With GGA-PBEsol, we obtain for monoclinic lanthanum nickel iridium boride (La2NiIrB2) (space group P2_1, No. 4) a density ρ of 8.62 g/cc, a formation energy with respect to competing phases of 58 meV atom⁻¹ and a DOS at E_F of 0.54 per eV per atom.

With r²SCAN, we obtain for tetragonal Ti-Mn-Ir-Al compound TiMn3Ir2Al2 (space group P-4m2, No. 115) an electronic density of states N(E_F) with SO coupling of 0.52 per eV per atom and a cohesive energy including spin-orbit coupling of 4.93 eV per atom.

With r²SCAN, we obtain for a (13-4) slab of monoclinic strontium cobalt ruthenium oxide (SrCoRuO5) (space group C2/c, No. 15) (remark: perhaps lowered by a distortion) a surface energy of 1.1 J/m².

With r²SCAN, we obtain for cubic Ti-Cu-Zn compound TiCu2Zn (space group Fm-3m, No. 225) a free-carrier plasma energy without interband screening of 4.28 eV, a lowest-energy plasmon of 14.67 eV, a fraction of incident sunlight absorbed by an opaque specimen of 48 %, a luminous transmittance T_lum for a 10 nm thin film of 35 % and an avg. Im ε_inter for λ from 800 to 2500 nm of 28.